Simulation summary

Compound & Space group & Case & Functional & Remark & Result \\
\hline
Nb4Rh2Te13 & C2/m & - & r²SCAN+rVV10 & - & E_exf 21.5 meV Å⁻²; exfoliation energy E_exf (dispersion term omitted) 4.93 meV Å⁻² \\
interface of In₀.₉₃₇₅Al₀.₀₆₂₅As₀.₈₇₅Sb₀.₁₂₅ with GaSb on a (001) GaSb substrate & - & - & HSE06 + spin-orbit coupling & - & band offset CBM(second layer) − CBM(first layer) 0.792 eV; band offset VBM(first layer) − VBM(second layer) -0.452 eV; calculated energy gap of the first layer 0.250 eV; calculated energy gap of the second layer 0.589 eV \\
orthorhombic RbBBr₄ & Cmcm, #63 & - & r²SCAN+rVV10 & - & hole effective mass along the a axis 5.0 m₀; mh* along b 6.7 m₀; hole mass parallel to the c-axis 9.1 m₀ \\
hexagonal K₂ReH₉ & P6̄2m, #189 & p-type carriers & r²SCAN + spin-orbit coupling & The holes are so heavy that they may hop rather than move in bands, which the calculation assumes & Seebeck coefficient at 600 K and a carrier concentration of 1e+18 cm⁻³ 776 uV/K; Seebeck coefficient at 600 K and a carrier concentration of 1e+19 cm⁻³ 577 uV/K; Seebeck coefficient at 600 K and a carrier concentration of 1e+20 cm⁻³ 379 uV/K; Seebeck coefficient at 600 K and a carrier concentration of 1e+21 cm⁻³ 181 uV/K \\